First-principles data

Ga2Pt7Ba3 (C2/m, No. 12) by PBEsol (remark: doubtful: it relaxed to a cell whose proportions differ from the given one's by over 8%) -> cell volume V 474.3 Å³, number of atoms in the cell 24
Ni5InAl4 (P4/mmm) by r²SCAN -> conventional cell volume (10 atoms) 124.1 Å³
YIn3Sc2Sb6 (P3m1, No. 156) by r²SCAN -> cell volume V (12 atoms) 334.3 Å³, volume per atom 27.86 Å³
NbReS2Se2 (R3m) by PBE+D3(BJ) -> volume of the conventional unit cell (hexagonal axes) 334.1 Å³, number of formula units Z 3
Zn2Ge (Fm-3m, No. 225) by HSE06 -> cell volume 217.9 Å³, number of formula units Z 4
KGeNO (Pmmn, No. 59) by PBEsol -> cell volume 99.08 Å³, number of formula units Z 2, volume per atom 12.38 Å³
ordered InAs0.75P0.25 (Cm, No. 8) by PBEsol -> unit cell volume (16 atoms) 439.4 Å³
SnBi (Fm-3m, No. 225) by PBE+D3(BJ) -> unit cell volume 250.5 Å³, number of formula units Z 4
TcSr2O4 (I4/mmm, No. 139) by r²SCAN -> unit-cell volume 191.9 Å³, number of atoms in the cell 14
body-centered cubic Mo by PBE -> cell volume V (2 atoms) 31.74 Å³
B2 MgAg (Pm-3m) by r²SCAN -> volume of the unit cell (2 atoms) 35.88 Å³, volume per atom 17.94 Å³
BaCaSe2 (R-3m) by PET-OMAD-S (machine-learned potential) -> unit cell volume (hexagonal axes, 12 atoms) 360.3 Å³, volume per atom 30.03 Å³
Co8H (Fm-3m) by r²SCAN -> unit cell volume 355.7 Å³, number of formula units Z 4, volume per atom 9.880 Å³
PbSnZr2Ba4O12 (I4/mmm, No. 139) by PBEsol -> unit cell volume (40 atoms) 588.1 Å³, volume per atom 14.70 Å³
cubic perovskite PbMoO3 (Pm-3m) by PET-MAD-S 1.6 (machine-learned potential) -> volume of the conventional unit cell 63.46 Å³, number of atoms in the cell 5
NbGe7C8 (P3m1, No. 156) by revTPSS -> volume of the conventional unit cell 199.6 Å³, number of formula units Z 1
Cu2HgO2 (C2/m) by r2SCAN+U -> unit-cell volume (10 atoms) 147.2 Å³
InAl3N4 (Amm2) by PET-OMat-S (machine-learned potential) -> volume of the conventional unit cell (16 atoms) 190.6 Å³
Ni4PdPtMn2 (Pmm2, No. 25) by PBEsol -> cell volume (Z = 1) 96.46 Å³
CaBe3Co (Cmcm) by PBE -> cell volume V (20 atoms) 266.6 Å³
TiO2 (P3221, No. 154) by GFN1-xTB (tight binding) -> unit cell volume 153.2 Å³, number of formula units Z 3
WTi2Al3La4Sr2O18 (P-1, No. 2) by HSE06 -> unit cell volume (30 atoms) 346.2 Å³
InCdSbTe (R3m, No. 160) by r2SCAN+rVV10 -> cell volume V (hexagonal axes, Z = 3) 416.9 Å³
KSbSe2 (P-1, No. 2) by LAK (remark: it relaxed far from the starting structure) -> cell volume V 538.1 Å³, number of formula units Z 4